compound; symmetry; system; theory; remark; result
RaVSe3 (radium vanadium selenide); Cmc21; -; r2SCAN+rVV10; -; "sizes of spin moments (with spin-orbit coupling, V) 1.13 μB; net spin moment (with spin-orbit coupling) 1.01 μB per formula unit"
Sc3RuGaAl2Ge2; Amm2; -; DFT-r2SCAN; -; "quadrupole coupling size (Ga) 40.4 MHz; highest NQR line (Ga) 20.9 MHz; field gradient Vzz (Al) -3.38 ×10²¹ V/m²; field gradient's asymmetry (Al) 0.50; quadrupole coupling size (Al) 12.0 MHz; highest NQR line (Al) 3.44 MHz"
ScHfIr2; I4/mmm; -; DFT-PBEsol; -; resistivity at 300 K 12 μΩ cm
HfSiC2; P3m1; -; OFR2; -; mean electron effective mass 0.35 electron masses
RbSrCO3F; P-6m2; -1% biaxial strain in the (10-10) plane; DFT-r2SCAN; -; "energy relative to the unstrained cell 1.084 meV/atom; mean in-plane stress, positive in tension -1.073 GPa"
SrLa2Ni2 intermetallic; P4/mbm; -; DFT-r2SCAN; -; "electrons per atom (filled shells, La 5d) 2.5; band centre from the Fermi level (filled shells, La 5d) -1.67 eV; electrons per atom (filled shells, La 4f) 0.2; band centre from the Fermi level (filled shells, La 4f) -1.40 eV; electrons per atom (filled shells, Ni 3d) 8.9; band centre from the Fermi level (filled shells, Ni 3d) -1.62 eV"
dipotassium disilicate (K2Si2O5); Cc; boron on the silicon site, site 4a at 0.34 0.48 0.64; DFT-HSE06; further charges may be stable; "transition level above valence band (0/-1) 2.20 eV; transition level below conduction band (0/-1) 3.97 eV"
KNaMnBr4; P21/m; -; r2SCAN+U+rVV10; -; "electron mass (at 3° from the normal to the bc plane) 0.41 m_e; electron mass (along b) 0.42 m_e; electron mass (at 3° from c) 0.47 m_e"